{"formula": "rhombohedral InSc3YN5", "sg": "R3m, #160", "xc": "PET-OMat-S (machine-learned potential)", "cell volume V (hexagonal axes, 30 atoms) [Å³]": 373.4, "volume per atom [Å³]": 12.45}
{"formula": "orthorhombic Mo4TiNb", "sg": "Cmm2, #35", "xc": "DFT-PBEsol", "volume of the unit cell (12 atoms) [Å³]": 188.0, "volume per atom [Å³]": 15.67}
{"formula": "tetragonal Al4PdTi3", "sg": "P4/mmm, #123", "xc": "DFT (r2SCAN)", "unit cell volume (8 atoms) [Å³]": 125.0}
{"formula": "rhombohedral Sn2Cd2MgTe5", "sg": "R-3m, #166", "xc": "mBEEF", "unit-cell volume (hexagonal axes) [Å³]": 871.9, "number of formula units Z": 3}
{"formula": "Sc3B5C", "sg": "Amm2", "xc": "DFT (r2SCAN)", "unit cell volume [Å³]": 173.7, "number of formula units Z": 2}
{"formula": "tetragonal InScLa", "sg": "P4/nmm, #129", "xc": "PBEsol+SOC", "unit cell volume (6 atoms) [Å³]": 171.9, "volume per atom [Å³]": 28.65}
{"formula": "tetragonal AuAgZr", "sg": "I4mm, #107", "xc": "PET-OMat-S (machine-learned potential)", "unit cell volume [Å³]": 114.8, "number of formula units Z": 2}
{"formula": "monoclinic SnSi2Ge3N8", "sg": "Pm, #6", "xc": "PET-OMat-S+D3(BJ) (machine-learned potential)", "conventional cell volume (14 atoms) [Å³]": 173.9, "volume per atom [Å³]": 12.42}
{"formula": "CuAlSe2", "sg": "R-3m", "xc": "PET-OMat-S (machine-learned potential)", "volume of the unit cell (hexagonal axes) [Å³]": 270.3, "number of atoms in the cell": 12}
{"formula": "orthorhombic PdIrRh", "sg": "Pmmn, #59", "xc": "DFT (r2SCAN)", "conventional cell volume (6 atoms) [Å³]": 85.50}
{"formula": "hexagonal Pb3Pt2", "sg": "P63/mmc, #194", "xc": "DFT (r2SCAN)", "cell volume V (10 atoms) [Å³]": 242.6}
{"formula": "hexagonal TaC", "sg": "P-62m, #189", "xc": "DFT-PBEsol", "cell volume [Å³]": 71.32, "number of atoms in the cell": 6, "volume per atom [Å³]": 11.89}